Calculations on RbIn3Al4Se8 (space group #1) with r²SCAN+rVV10 yield a theoretical density of 4.44 g/cm³, an energy relative to competing phases of 37 meV atom⁻¹ and a cohesive energy of 3.76 eV per atom.

With r2SCAN, we obtain for cubic cadmium fluoride a theoretical density of 6.38 g/cm³, an energy relative to competing phases of -860 meV atom⁻¹ and a cohesive energy of 3.44 eV per atom. In experiments on CdF2 (Fm-3m), the density is 6.382 g/cm³ (293 K, given as specific gravity) and the cohesive energy is 229.8 kcal/mol, or 3.322 eV per atom.

With r²SCAN+rVV10, we obtain for amorphous Hf60La30Si10 oxide (remark: a learned potential made the glass) a mass per unit volume of 7.75 g/cm³.

Calculations on CuAs2O6 (space group C2/m) with r²SCAN+U+rVV10 yield a theoretical density of 5.83 g/cm³ and an energy relative to competing phases of -39 meV atom⁻¹.

Calculations on Rb3P7 (trirubidium heptaphosphide) (space group #147) with r²SCAN+rVV10 yield a theoretical density of 2.41 g/cm³, an energy relative to competing phases of 22 meV atom⁻¹ and a cohesive energy of 3.23 eV per atom.

Calculations on WRh2Ni (space group #139) with r2SCAN yield a theoretical density of 13.85 g/cm³, a mean NN distance of 2.652 Å, a unit cell dimension a of 3.823 Å, a c of 7.353 Å and an average distance between Ni and its 12 nearest neighbours of 2.669 Å.

Calculations on Ti0.54Ta0.4Ba0.06O2.14 glass with r²SCAN+rVV10 (remark: a learned potential made the glass) yield a density (d) of 5.855 g/cm³, a modulus of elasticity in tension of 102 GPa, a mean cation coordination number of 5.86, an average bond distance of 2.039 Å and an energy of formation ΔEf of -3.19 eV per atom.

Calculations on Si0.89Zr0.11O2 glass with r²SCAN+rVV10 (remark: a learned potential made the glass; the cells have voids) yield a mass per unit volume of 2.48 g/cm³.

Calculations on RuNbO4 (space group #109) with PBEsol yield a theoretical density of 6.50 g/cm³, an energy relative to competing phases of 31 meV atom⁻¹ and a DOS(EF) of 0.44 per eV per atom.

Calculations on CaV2O6 (calcium metavanadate) (space group #13) with r²SCAN+U yield a theoretical density of 2.92 g/cm³ and an energy relative to competing phases of 41 meV atom⁻¹.

With r²SCAN+rVV10, we obtain for Al0.47Hf0.2Zr0.19Si0.14O1.765 glass (remark: a learned potential made the glass) a mass per unit volume of 5.03 g/cm³.

With r2SCAN, we obtain for SrPd5Si (space group P4/mmm) a theoretical density of 8.98 g/cm³, an energy relative to competing phases of 106 meV atom⁻¹, a cohesive energy of 4.39 eV per atom and a DOS(EF) of 0.20 per eV per atom.